Q: What does r2SCAN give for Pd8Zn2In (C2/m)?
A: The permittivity at 633 nm (ε1) is -8.5 and the permittivity at 633 nm (ε2) is 19.

Q: What does r2SCAN+rVV10 give for Na2PbCdTe4 (I-4)?
A: The energy above hull is 159 meV/atom, the cohesive energy is 2.62 eV/atom, the density is 4.80 g/cm³ and the formation energy with spin-orbit coupling is -0.519 eV/atom.

Q: What does r2SCAN give for KSe8 (I4/mmm)?
A: The volume is 35.4 Å³/atom.

Task: estimate the r2SCAN and r2SCAN+rVV10 result for Cs2B12Br12 (R-3).
Answer: highest polar longitudinal frequency 994 cm-1

Task: estimate the the Bethe-Salpeter equation (on r2SCAN's bands) result for C10H8B2F2 (P-1).
Answer: binding energy of the lowest singlet exciton by the Bethe-Salpeter equation 0.705 eV, height of the first bright exciton above the lowest singlet 0.000 meV, separation of the lowest singlet from the first that isn't dark 0.000 meV, total oscillator strength of the first bright exciton 2.20 per nm³ and best-polarised oscillator strength of the first bright exciton 6.6 per nm³

Q: What does r2SCAN give for TiRh2Sn2 (P-3m1)?
A: The net magnetic moment is 0.00 μB/atom.

Task: estimate the WC result for Ta2WRu2 (I4mm) (remark: doubtful: it includes the strain energy of another functional's geometry).
Answer: formation energy -0.07 eV/atom

Q: What does r2SCAN+rVV10 give for Bi3TaO7(012) (P-1)?
A: The surface energy is 0.68 J/m2.

Task: estimate the r2SCAN+rVV10 result for K3Ce3PaS8 (R-3m).
Answer: site moments (Ce) 1.00 μB and site moments (Pa) 0.88 μB

Q: What does PBEsol give for PtNiCu2 (I-4m2) (remark: without LO-TO splitting)?
A: The highest zone-center phonon frequency is 250 cm-1.

Q: What does r2SCAN with HSE06 band edges give for the TaNi2/4H-SiC(000-1) metal-semiconductor junction (remark: this method failed its lab check)?
A: The electron barrier is 1.47 eV and the hole barrier is 1.67 eV.

Task: estimate the r2SCAN with HSE06 band edges result for Zn_V in Zn2VN3 (Cmc2_1).
Answer: zero phonon line (electron capture at charge +2) 1.34 eV and classical barrier to nonradiative capture (electron capture at charge +2) 0.12 eV